DFT results

At the PET-OMAD-S (machine-learned potential) level, Hf3NiP (space group Cmcm, #63) shows a conventional cell volume (20 atoms) of 362.8 Å³.